First-principles data

With DFT-r2SCAN, we obtain for Er2Cu3Si (erbium copper silicide) (space group Pmm2) a unit-cell volume (Z = 1) of 105.5 Å³.
Calculations on AuAg3 intermetallic (space group Pmmn) with DFT-PBEsol yield a volume of the conventional unit cell of 133.7 Å³, a number of atoms in the cell of 8 and a volume per atom of 16.71 Å³.
With DFT-r2SCAN, we obtain for BiO2 (bismuth oxide) (space group Pna21) a unit cell volume (24 atoms) of 355.7 Å³.
With vdW-DF-cx, we obtain for SbTe2 (space group P-3m1) a unit-cell volume (3 atoms) of 93.18 Å³.
With PET-OMAD-S (machine-learned potential), we obtain for Li2GaPTe (space group P4/mmm) a volume of the conventional unit cell of 98.22 Å³, a number of formula units Z of 1 and a volume per atom of 19.64 Å³.
With DFT-PBEsol, we obtain for TaCoCu intermetallic (space group Imma) a unit cell volume of 152.3 Å³ and a number of formula units Z of 4.
Calculations on SrSbO2F (space group P21/m) with DFT-r2SCAN yield a cell volume (Z = 2) of 188.9 Å³.
With DFT-PBEsol, we obtain for YZn2Ga intermetallic (space group Amm2) a cell volume V of 283.5 Å³ and a number of atoms in the cell of 16.
Calculations on Pb4SeTe3 (space group P4/mmm) with DFT-r2SCAN yield a conventional cell volume of 268.9 Å³ and a number of formula units Z of 1.
With DFT-r2SCAN, we obtain for HfTiVN3 (hafnium titanium vanadium nitride) (space group P3m1) a volume of the conventional unit cell of 59.74 Å³ and a number of formula units Z of 1.
With GFN1-xTB (tight binding), we obtain for InGa2Al2P5 (indium gallium aluminum phosphide) (space group C2221) a unit cell volume of 902.8 Å³, a number of formula units Z of 4 and a volume per atom of 22.57 Å³.
Calculations on Zr2NiBiP (zirconium nickel bismuth phosphide) (space group P63/mmc) with MACE-MPA-0 (machine-learned potential) yield a unit cell volume (10 atoms) of 193.1 Å³ and a volume per atom of 19.31 Å³.